| formula | space group | method | superconducting gap without 4f moments [meV] | gap spread without 4f moments [%] | London penetration depth without 4f moments [nm] | coherence length without 4f moments [nm] | Sommerfeld coefficient with phonon enhancement [mJ/(K² mol of formula units)] | states of both spins at Fermi level [per eV per atom] |
|---|---|---|---|---|---|---|---|---|
| TmPdIn intermetallic | P-62m | DFT (r2SCAN) | 0.27 | 41 | 63 | 200 | 8.5 | 0.74 |